Formula  Symmetry  Theory  Result
scheelite-type PbWO4  I41/a  SevenNet-0 (machine-learned potential)  unit cell volume (Z = 4) 378.2 Å³
Al<sub>4</sub>AuSi  P4/mmm  SCAN+rVV10  unit cell volume (6 atoms) 105.5 Å³
scandium niobate  I4<sub>1</sub>/a  DFT-PBEsol  unit cell volume (24 atoms) 258.1 Å³
NaIO3  R3c  DFT (r2SCAN)  unit cell volume (hexagonal axes) 467.9 Å³; number of atoms in the cell 30
Sn<sub>2</sub>Zr<sub>3</sub>Ca<sub>3</sub>C<sub>2</sub>  P-4m2  SevenNet-0 (machine-learned potential)  unit cell volume 210.4 Å³; number of formula units Z 1
BaLa2O4  Cmcm  DFT (r2SCAN)  unit cell volume (28 atoms) 513.8 Å³; volume per atom 18.35 Å³
antiperovskite GaCo<sub>3</sub>N  -  DFT (r2SCAN)  unit cell volume 51.55 Å³; number of formula units Z 1; volume per atom 10.31 Å³
Ta<sub>2</sub>GaTiC<sub>4</sub>  P2/m  rVV10  unit cell volume 89.16 Å³; number of formula units Z 1
HgAu<sub>2</sub>Rb<sub>2</sub>  Ibam  DFT-PBE  unit cell volume 805.2 Å³; number of formula units Z 4
Zr2MoC3  P63/mmc  DFT (r2SCAN)  unit cell volume 143.4 Å³; number of atoms in the cell 12; volume per atom 11.95 Å³
Al<sub>6</sub>NAs<sub>5</sub>  R3  GFN1-xTB (tight binding)  unit cell volume (hexagonal axes) 699.8 Å³; number of atoms in the cell 36
TiRhLaSrO<sub>6</sub>  P2<sub>1</sub>  revTPSS  unit cell volume 242.4 Å³; number of formula units Z 2
GaPd<sub>5</sub>Br<sub>2</sub>  I4/mmm  DFT (r2SCAN)  unit cell volume (16 atoms) 311.2 Å³
RhCs<sub>3</sub>O<sub>3</sub>  P-1  DFT (r2SCAN)  unit cell volume (Z = 2) 332.6 Å³; volume per atom 23.76 Å³
Mg<sub>4</sub>K<sub>4</sub>SbAs<sub>3</sub>  I4mm  DFT (LDA)  unit cell volume (24 atoms) 635.0 Å³
B2 uranium antimonide  -  MS0  unit cell volume (Z = 1) 48.91 Å³
ScFe<sub>3</sub>O<sub>6</sub>  Pna2<sub>1</sub>  DFT (r2SCAN)  unit cell volume (Z = 4) 442.4 Å³
Ti2MnNiGe2  Pmn21  r2SCAN+rVV10  unit cell volume (12 atoms) 170.6 Å³; volume per atom 14.22 Å³
MgZn2-type Mg<sub>2</sub>Ba  -  DFT (r2SCAN)  unit cell volume 407.5 Å³; number of atoms in the cell 12
CdSnTe2  R-3m  rSCAN  unit cell volume (hexagonal axes) 361.3 Å³; number of atoms in the cell 12; volume per atom 30.11 Å³
HgCdS<sub>2</sub>  P-4m2  hybrid DFT (HSE06)  unit cell volume (8 atoms) 205.8 Å³; volume per atom 25.73 Å³
ThCr2Si2-type Pd<sub>2</sub>BaAs<sub>2</sub>  -  DFT-PBE  unit cell volume (Z = 2) 218.8 Å³
AlScTe<sub>3</sub>  R-3  SCAN+rVV10  unit cell volume (hexagonal axes) 845.3 Å³; number of atoms in the cell 30
BaZrAs2  P63/mmc  DFT (r2SCAN)  unit cell volume 214.4 Å³; number of atoms in the cell 8; volume per atom 26.81 Å³